First-principles data

CoRhPt2 (space group P4/mmm)
functional: r²SCAN
cell volume: 56.16 Å³
number of atoms in the cell: 4
volume per atom: 14.04 Å³

MnNi2Se2 (space group Immm)
functional: r²SCAN
volume of the conventional unit cell: 182.8 Å³
number of formula units Z: 2
volume per atom: 18.28 Å³

PbHfSi2N4O2 (space group P1)
functional: PBE
unit cell volume: 148.3 Å³
number of atoms in the cell: 10

alpha-Sn
functional: PW91
volume of the unit cell (8 atoms): 297.6 Å³

RbCdBO3 (space group P213)
functional: r2SCAN+rVV10
conventional cell volume (Z = 4): 392.9 Å³

LaAgIn2 (space group Cmcm)
functional: r²SCAN
unit cell volume (Z = 4): 402.6 Å³

LaAuO (space group P4/nmm)
functional: LDA
cell volume V: 115.9 Å³
number of formula units Z: 2

Sn4PtRh (space group P4/mmm)
functional: r²SCAN
conventional cell volume (6 atoms): 131.2 Å³

ZnSnO2 (space group P4mm)
functional: PBE+D3(BJ)
cell volume V: 66.76 Å³
number of formula units Z: 1

α-Ti (space group P63/mmc)
functional: PBEsol
unit cell volume (2 atoms): 33.39 Å³

Zn11Mg3 (space group Immm)
functional: r²SCAN
unit-cell volume (Z = 2): 445.5 Å³
volume per atom: 15.91 Å³

Zr3ScO (space group Pm-3m)
functional: LDA
unit-cell volume: 87.73 Å³
number of formula units Z: 1

In2ZnSe4 (space group R3m)
functional: r2SCAN+D4
unit cell volume (hexagonal axes, Z = 3): 551.1 Å³

GaScZnO4 (space group R3m)
functional: r²SCAN
cell volume V (hexagonal axes, 21 atoms): 236.5 Å³

W3VSe8 (space group P-6m2)
functional: rev-vdW-DF2
cell volume: 247.2 Å³
number of formula units Z: 1
volume per atom: 20.60 Å³

Hf3MgN4 (space group Pm-3m)
functional: PBEsol
unit cell volume (Z = 1): 89.12 Å³